Simulation summary

Compound & Symmetry & Method & Volume [Å^3/atom] \\
\hline
KLaSi$_2$O$_6$ & Fm$\bar{3}$m & PBEsol+U & 9.8 \\